DFT results

C2 Hf1 Nb1 (P4/mmm) by PET-OMAD-S (machine-learned potential) => unit cell volume 46.28 Å³, number of atoms in the cell 4, volume per atom 11.57 Å³
Si1 Ti1 (Cmmm) by r2SCAN => unit cell volume (4 atoms) 57.48 Å³
CeGd2Au2 (Pbam) by r2SCAN => unit cell volume 265.6 Å³, number of atoms in the cell 10, volume per atom 26.56 Å³
Ca1 O4 Se1 (I4_1/a) by r2SCAN => unit cell volume (24 atoms) 297.1 Å³
C2 Si3 Sn5 (R3m) by HSE06 => unit cell volume (hexagonal axes, 30 atoms) 605.8 Å³
BPS4 (I222) by r2SCAN+D4 => unit cell volume (12 atoms) 263.4 Å³
rock-salt RbBr (Fm-3m) by MACE-MPA-0 (machine-learned potential) => unit cell volume (Z = 4) 342.5 Å³
S1 Se1 Zn2 (R3m) by PBE => unit cell volume (hexagonal axes, 12 atoms) 262.3 Å³
Se2 Te1 (R-3m) by r2SCAN+D3(BJ) => unit cell volume (hexagonal axes) 251.2 Å³, number of atoms in the cell 9
Ag1 F6 Fe1 Rb1 (P4/nmm) by r2SCAN+U => unit cell volume (Z = 2) 294.8 Å³, volume per atom 16.38 Å³
Ce1 Ga3 Ir1 (Fmm2) by LDA => unit cell volume 365.8 Å³, number of atoms in the cell 20
ZrTiCl6 (Fm-3m) by SevenNet-l3i5 (machine-learned potential) (remark: not the ground state) => unit cell volume (32 atoms) 985.2 Å³
Fe6 Ge1 Mn1 (P-6m2) by PBEsol (remark: doubtful) => unit cell volume 85.99 Å³, number of formula units Z 1
S2 Se4 Sn2 Zr1 (Cm) by r2SCAN+D3(BJ) => unit cell volume 454.8 Å³, number of formula units Z 2
rock-salt YN (Fm-3m) by PBE => unit cell volume (Z = 4) 117.4 Å³
As1 Cd1 Se1 Y1 (P-3) by r2SCAN+rVV10 => unit cell volume (Z = 6) 626.4 Å³, volume per atom 26.10 Å³